Calculated properties

Crystal & Space group & Method & Result \\
\hline
Ag3GaBr2Cl4 & P31m & r2SCAN+D4 & volume of the unit cell 305.5 Å³; number of atoms in the cell 10 \\
PdW$_2$N$_3$ & P$\bar{6}$m2, #187 & PBEsol & unit cell volume 65.40 Å³; number of atoms in the cell 6 \\
MnCoRhSn & Pmmm, #47 & MACE-MPA-0 (machine-learned potential) & volume of the conventional unit cell 58.53 Å³; number of atoms in the cell 4 \\
CaMgPd6 & P4/mmm & LDA & cell volume (Z = 1) 122.2 Å³ \\
Al7GaP2As6 & Imm2 & PET-OMAD-S (machine-learned potential) & volume of the conventional unit cell 711.4 Å³; number of formula units Z 2 \\
lithium nickel oxide (LiNiO$_2$) & P4/mmm, #123 & vdW-DF & cell volume 33.80 Å³; number of atoms in the cell 4; volume per atom 8.450 Å³ \\
wurtzite AlSb & P63mc & PBEsol & unit cell volume 117.3 Å³; number of formula units Z 2; volume per atom 29.32 Å³ \\
ordered Sn$_{0.5}$Ge$_{0.5}$Se$_2$ & I$\bar{4}$, #82 & PBE & volume of the unit cell 384.3 Å³; number of atoms in the cell 12 \\
Mg$_5$CoS$_6$ & C2/m, #12 & PET-OMat-S (machine-learned potential) & volume of the conventional unit cell 416.1 Å³; number of formula units Z 2 \\
Ti2Ni2Cu2Al9 & P3m1 & PET-OMat-S (machine-learned potential) & unit cell volume 234.8 Å³; number of formula units Z 1 \\
CdZn$_3$S$_3$Se & Amm2, #38 & r2SCAN & cell volume 347.7 Å³; number of formula units Z 2 \\
tetragonal NaEuGa₆ & P4/mmm & r2SCAN+D3(BJ) & unit cell volume (Z = 1) 151.3 Å³ \\
LaNi2Mg & R-3m & vdW-DF-C09 & unit cell volume (hexagonal axes) 222.2 Å³; number of atoms in the cell 12 \\
Li$_2$TlBi$_3$F$_{16}$ & P$\bar{4}$, #81 & r2SCAN & unit-cell volume 303.4 Å³; number of atoms in the cell 22 \\
ordered Sc$_{0.5}$Al$_{0.5}$N & P4/mmm, #123 & PBEsol & volume of the unit cell 39.66 Å³; number of atoms in the cell 4; volume per atom 9.915 Å³ \\
WMo & Amm2 & PET-OMat-S (machine-learned potential) & unit cell volume (12 atoms) 191.8 Å³; volume per atom 15.98 Å³ \\
Cu4MnS4 & I-42m & r2SCAN & conventional cell volume (Z = 2) 302.9 Å³ \\
SrPbBr$_3$Cl & Pmm2, #25 & PBEsol & unit cell volume 187.3 Å³; number of atoms in the cell 6 \\
TiCrS$_2$ & P$\bar{3}$m1, #164 & BLYP & volume of the conventional unit cell 66.34 Å³; number of formula units Z 1 \\
SrPdPb$_3$ & Fmm2, #42 & MACE-MPA-0 (machine-learned potential) & cell volume V 604.5 Å³; number of atoms in the cell 20 \\
Al$_3$PAs$_2$ & I$\bar{4}$m2, #119 & PET-OMat-S (machine-learned potential) & unit cell volume 271.3 Å³; number of atoms in the cell 12 \\
Co3PdSi8 & Cmmm & PBEsol & unit cell volume 316.3 Å³; number of atoms in the cell 24; volume per atom 13.18 Å³ \\
Mn$_3$InGaAs$_4$ & Cmmm, #65 & r2SCAN+rVV10 & volume of the unit cell 666.4 Å³; number of formula units Z 4; volume per atom 18.51 Å³ \\
ZnCdTe2 & P4/mmm & PBEsol & conventional cell volume (4 atoms) 99.27 Å³ \\